Calculated properties

r2SCAN+rVV10 run on rhombohedral C (space group R-3m), atomically thin sheet, 1 layer finished: cleavage energy = 0.32 J m-2
PET-OMAD-S+D3(BJ) (machine-learned potential) run on rhombohedral InGaSeTe (space group R3m), atomically thin sheet, 3 layers finished: cleavage energy = 0.51 J m-2
PBE+D3(BJ) run on rhombohedral WSSe (space group R3m), atomically thin sheet, 3 layers finished: cleavage energy = 0.65 J m-2
PET-OMat-S+D3(BJ) (machine-learned potential) run on rhombohedral Ta2Mo2O11 (space group R-3m), atomically thin sheet, 2 layers finished: cleavage energy = 0.43 J m-2
PBE+D3(BJ) run on InTe (space group R3m), sheet, 2 layers finished: cleavage energy = 0.31 J m-2
PBE+D3(BJ) run on Janus PtSSe (space group P3m1), atomically thin sheet, 3 layers finished: cleavage energy = 0.74 J m-2
r2SCAN+rVV10 run on hexagonal BN (space group P-6m2), atomically thin sheet, 3 layers finished: cleavage energy = 0.42 J m-2
PBE+D3(BJ) run on monoclinic SnPtSe4 (space group C2/m), atomically thin sheet, 2 layers finished: cleavage energy = 0.44 J m-2
PBE+D3(BJ) run on rhombohedral Sc2SeTe2 (space group R-3m), atomically thin sheet, 1 layer finished: cleavage energy = 0.49 J m-2
rVV10 run on β-InSe (space group P6_3/mmc), atomically thin sheet, 2 layers finished: cleavage energy = 0.32 J m-2
PET-OMAD-S+D3(BJ) (machine-learned potential) run on γ-GaSe (space group R3m), sheet, 1 layer finished: cleavage energy = 0.48 J m-2
PBE+D3(BJ) run on monoclinic VSn2SSe5 (space group Cm), atomically thin sheet, 2 layers finished: cleavage energy = 0.41 J m-2
DFT (LDA) run on orthorhombic SnO (space group Pmn2_1), atomically thin sheet, 3 layers finished: cleavage energy = 0.30 J m-2
r2SCAN+D3(BJ) run on trigonal InGaSe2 (space group P-3m1), atomically thin sheet, 2 layers finished: cleavage energy = 0.25 J m-2
PBE+D3(BJ) run on hexagonal NbSe2 (space group P6_3/mmc), atomically thin sheet, 1 layer (remark: doubtful) finished: cleavage energy = 0.72 J m-2
DFT (LDA) run on tetragonal SnCuO2 (space group P4mm), atomically thin sheet, 2 layers finished: cleavage energy = 0.45 J m-2